Formula & Symmetry & Theory & Result \\
\hline
Sc4ZrN4 & C2/m & DFT-r2SCAN & cell volume (18 atoms) 233.5 Å³ \\
AgCuHgGeTe4 & I-4, no. 82 & DFT-HSE06 & cell volume (Z = 2) 488.0 Å³ \\
K2CoMnF6 & Fm-3m, no. 225 & DFT-r2SCAN & cell volume 555.6 Å³; number of atoms in the cell 40; volume per atom 13.89 Å³ \\
Mn2P & I4/mcm & SCAN+rVV10 & cell volume (12 atoms) 125.9 Å³; volume per atom 10.49 Å³ \\
TmYMn2C2 & P-4m2 & DFT-r2SCAN & cell volume (6 atoms) 96.90 Å³ \\
Y3Ag4In2 & C2/m, no. 12 & DFT-r2SCAN & cell volume (Z = 2) 415.1 Å³; volume per atom 23.06 Å³ \\
ferroelectric perovskite cadmium titanium oxide & Pna21, no. 33 & r2SCAN+rVV10 & cell volume (Z = 4) 218.4 Å³ \\
InGa6As7 & R3m & PET-OMat-S (machine-learned potential) & cell volume (hexagonal axes, 42 atoms) 1035 Å³ \\
MnCo4Ni3 & P-4m2, no. 115 & MEAM (force field) & cell volume (Z = 1) 89.25 Å³ \\
aluminium antimonide & - & DFT-PBE & cell volume 240.9 Å³; number of formula units Z 4 \\
AlCu & R-3m, no. 166 & DFT-PBE & cell volume (hexagonal axes) 83.27 Å³; number of atoms in the cell 6 \\
La2ScAl3O9 & P-3m1 & DFT-r2SCAN & cell volume (Z = 1) 156.0 Å³; volume per atom 10.40 Å³ \\
PbSi7C8 & P3m1, no. 156 & DFT-PBEsol & cell volume (Z = 1) 178.8 Å³ \\
CsScSTe & R3m & DFT-r2SCAN & cell volume (hexagonal axes, Z = 3) 368.2 Å³; volume per atom 30.68 Å³ \\
Hf7ZrC4S2O2 & Pm & SevenNet-l3i5 (machine-learned potential) & cell volume (16 atoms) 220.7 Å³ \\
Cd7S4TeSe2 & Cm & SOGGA & cell volume (Z = 2) 746.2 Å³ \\
AlGeF5 & P21, no. 4 & DFT-r2SCAN & cell volume (14 atoms) 176.1 Å³ \\
Mn5AgGe4 & R-3, no. 148 & DFT-r2SCAN & cell volume (hexagonal axes, 240 atoms) 3655 Å³ \\
FePd2Pt & Pmmm, no. 47 & r2SCAN+rVV10 & cell volume 57.54 Å³; number of atoms in the cell 4 \\
NiPdSi & P-62m, no. 189 & DFT-r2SCAN & cell volume 112.0 Å³; number of atoms in the cell 9 \\
Tl4Sr8PdNb10MoO40 & P4/m, no. 83 & r2SCANh & cell volume (64 atoms) 923.5 Å³; volume per atom 14.43 Å³ \\
LuCoC2 & Amm2, no. 38 & r2SCAN+rVV10 & cell volume (8 atoms) 89.36 Å³ \\
RuIn2 & P4/mmm, no. 123 & DFT-r2SCAN & cell volume 63.21 Å³; number of formula units Z 1 \\
AsPO2F6 & P-1, no. 2 & r2SCAN+D3(BJ) & cell volume (20 atoms) 256.6 Å³ \\